[optB88-vdW] Hf4TiSSe9 (Cm), sheet, 1 layer: CBM depth below vacuum = 5.4 eV
[r2SCAN meta-GGA] hexagonal nickel(II) selenide(10-11) surface (P6_3/mmc), a half-occupied layer of Ni termination above Se, from the bulk band edges: CBM depth below vacuum = 5.0 eV